Computed values

According to DFT (r2SCAN), cubic Hf2FeCo (space group Fm-3m, no. 225) has a magnetic moment per atom of 0.3 μB/atom.
At the DFT (r2SCAN) level, monoclinic Cu2HgGeSTe2Se (space group Cm, no. 8) shows a lowest optical phonon frequency at Γ (imaginary shown as negative) of 25.42 cm-1.
At the DFT (r2SCAN) level, hexagonal MnFe6P4 (space group P-6m2, no. 187) shows a lightness (L*) of 77, a CIELAB red-green coordinate a* of 0.00, a CIELAB b* of 3 and a CIELAB chroma C* of 3.
At the DFT (r2SCAN) level, Y4Al2O (space group I4/mmm) shows a magnitude of the O quadrupole coupling constant of 2.77 MHz and a highest O NQR frequency of 0.831 MHz.
At the r2SCAN shifted to the HSE06 gap level, monoclinic BaSr2(BO3)2 (space group C2/m, no. 12) shows a n(589 nm) at 9° from c of 1.70, an index of refraction along b at a wavelength of 589 nm of 1.74 and a principal refractive index at 589 nm (axis close to the bc-plane normal) of 1.76.
According to a dielectric-dependent hybrid+SOC, SrSnO3/KTaO3 on SrSnO3(001) (remark: this method failed a lab check: barrier for electrons) has a conduction band offset Ec(KTaO3) − Ec(SrSnO3) of -0.124 eV.
At the r2SCAN+SOC level, monoclinic CaTi2F10 (space group C2, no. 5) shows a r2SCAN+SOC band gap of 4.89 eV.
According to hybrid DFT (HSE06), Hf vacancy in HfZrO4 (space group Pc) (an ordered alloy) (remark: v_Hf can rearrange into a lower defect) has a charge-state transition level (-2/-4) referenced to the VBM of 1.91 eV and a charge-state transition level (-2/-4) under the CBM of 3.67 eV.
According to rev-vdW-DF2, orthorhombic LiO2I (space group Cmcm, no. 63) has an average volume per atom of 16 Å³ per atom.
According to DFT (r2SCAN), tetragonal TiPdPt2 (space group P4/mmm, no. 123) has a maximum ρλ over the transport axes of 39.1 ×10⁻¹⁶ Ω m².
According to DFT (r2SCAN), orthorhombic HfPtGe (210) (space group Pnma, no. 62) has a surface energy γ of 1.5 J/m2.
At the r2SCAN+rVV10 level, InN(10-10) with a Hf3Si2(100) overlayer shows a d_min (film–substrate) of 2.01 angstrom and an interface dipole potential of -0.99 eV.
According to r2SCAN+rVV10, orthorhombic RbAgCu2Br4 (space group I222, no. 23) has a ΔE_hull of 45 meV per atom, a cohesive energy per atom of 3.02 eV per atom and a ρ_calc of 4.65 g/cm³.
At the DFT (r2SCAN) level, the 121Sb Mössbauer spectrum of tetragonal Ca2Pd5Zn2Sb (space group P4/mbm, no. 127) shows a δ(Sb) relative to InSb of 0.62 mm/s, a nuclear quadrupole coupling constant of antimony of -4.05 mm/s, an electric field gradient Vzz at Sb of 9.25 ×10²¹ V/m² and a Sb-site field-gradient asymmetry parameter of 0.00.
At the DFT (r2SCAN) level, cubic Fe2CoRu (space group Fm-3m, no. 225) shows a ΔEf of -0.1 eV per atom.
According to DFT (r2SCAN), Cs2Cu(SO4)2·6H2O Tutton's salt has a calculated band gap Eg of 1.5 eV.
According to r2SCAN+rVV10, monoclinic RbVN2 (space group C2/c, no. 15) has a calculated band gap Eg of 1.4 eV.
According to DFT (r2SCAN), orthorhombic CuSbSe (space group Pnma, no. 62) has a Cu–Se nearest-neighbor distance of 2.41 angstrom and a Cu–Sb nearest-neighbor distance of 2.57 angstrom.
At the WC level, germanium on the arsenic site in monoclinic LiSeAsS (space group Cm, no. 8) (sublattice concentration 1/8) (remark: doubtful: it includes the strain energy of another functional's geometry) shows an energy of substitution of -0.1 eV.
According to r2SCAN+rVV10, orthorhombic Li2GeBr4 (space group Fdd2, no. 43) has a 4s-projected electron count per Ge site in the occupied bands of 1.9, a centre of gravity of the occupied Ge 4s states with respect to the top of the valence band of -6.26 eV, a 4p-projected electron count per Ge site in the occupied bands of 1.7, a 4p-projected electron count per Br site in the occupied bands of 5.5 and a centre of gravity of the occupied Br 4p states with respect to the top of the valence band of -2.49 eV.
At the DFT (r2SCAN) level, monoclinic Ag2Cu2TeO6 (space group C2/m, no. 12) shows an average Ag vibrational frequency ωav of 94 cm-1, an average Cu vibrational frequency ωav of 197 cm-1, an average Te vibrational frequency ωav of 243 cm-1 and an average O vibrational frequency ωav of 446 cm-1.
According to r2SCAN+rVV10, ZnRh2Te4 (space group Fd-3m) has a mean on-site interatomic force constant (IFC) for Zn of 71 N/m, a mean on-site interatomic force constant (IFC) for Rh of 212 N/m and a mean on-site interatomic force constant (IFC) for Te of 152 N/m.
At the r2SCAN, with a core hole level, hexagonal Sc6CoTe2 (space group P-62m, no. 189) shows an average Sc 2p3/2 binding energy (core-hole method) of 398.30 eV and a largest Sc 2p3/2 core-level shift between any two sites of 0.29 eV.
According to r2SCAN+rVV10, orthorhombic Ba4Sb2SiS11 (space group Cmc21, no. 36) has a 5p-projected electron count per Ba site in the occupied bands of 6.0, a centre of gravity of the occupied Ba 5p states with respect to the top of the valence band of -12.59 eV, a 5s-projected electron count per Sb site in the occupied bands of 1.8, a centre of gravity of the occupied Sb 5s states with respect to the top of the valence band of -8.37 eV, a 5p-projected electron count per Sb site in the occupied bands of 2.5 and a 3p-projected electron count per Si site in the occupied bands of 2.3.
At the HSE06+SOC level, electrons in Ca3Te2S (space group P-3m1) shows a thermopower S with 1e+18 carriers/cm³ at 900 K of -629 μV K⁻¹, a thermopower S with 1e+19 carriers/cm³ at 900 K of -432 μV K⁻¹, a thermopower S with 1e+20 carriers/cm³ at 900 K of -239 μV K⁻¹ and a thermopower S with 1e+21 carriers/cm³ at 900 K of -82 μV K⁻¹.
At the MS2 level, hexagonal WNi3 (space group P63/mmc, no. 194) (remark: doubtful: it includes the strain energy of another functional's geometry) shows a relative total energy (I4/mmm phase taken as zero) of 52.67 meV per atom.
According to DD-RSH-CAM, aluminum on the zinc site in monoclinic Cu6Zn3Sn3Se4S8 (space group Cm, no. 8) (at (0.18, 0, 0.84), Wyckoff 2a) has a charge-state transition level (+1/0) referenced to the VBM of 1.21 eV and a charge-state transition level (+1/0) under the CBM of 0.01 eV.
At the r2SCAN+rVV10 level, monoclinic In7Ir9S24 (space group C2/m, no. 12) shows a lattice contribution to the thermal conductivity along a at 300 K (Boltzmann transport, r2SCAN functional) of 8.24 W m-1 K-1, a phonon thermal conductivity along b at 300 K from r²SCAN Boltzmann transport calculations of 9.72 W m-1 K-1, a lattice thermal conductivity κL in the c direction at 300 K from the phonon BTE with the r2SCAN functional of 9.87 W m-1 K-1, a phonon mean free path at 50% cumulative lattice thermal conductivity at 300 K (BTE, r2SCAN) of 172.8 nm, an isotropic average of the lattice thermal conductivity tensor at 300 K without isotopic disorder (phonon Boltzmann equation, r2SCAN meta-GGA) of 9.43 W m-1 K-1 and a four-phonon contribution to the total scattering rate of heat-carrying phonons at 300 K (BTE, r2SCAN) of 4.0 %.
At the PET-OMat-S (machine-learned potential) level, tetragonal Al3Mo2Cu (space group P4/mmm, no. 123) shows an elastic stiffness c44 of 51.10 GPa, an isotropic Poisson ratio (VRH) of 0.331, a vL (polycrystal) of 5.700 km s⁻¹, an aggregate shear-wave velocity VS of 2.865 km s⁻¹ and a Debye temperature ΘD from the average sound velocity of 387.5 K.
According to sX-LDA, trigonal Sc2H2ClBr3 (space group P3m1, no. 156) has a calculated band gap Eg of 3.5 eV.
At the hybrid DFT (HSE06) level, tetragonal Zn2SnGeP4 (space group I-4, no. 82) shows a maximum directional lattice thermal conductivity κ_lat at T = 300 K (BTE with HSE06 force constants) of 32.84 W m-1 K-1.
According to DFT (r2SCAN), rhombohedral Fe2Co4NiAl3 (space group R-3m, no. 166) has a signed distance to the hull of all other phases (positive above) of 2 meV per atom and a density of states at the Fermi energy of 0.17 per eV per atom.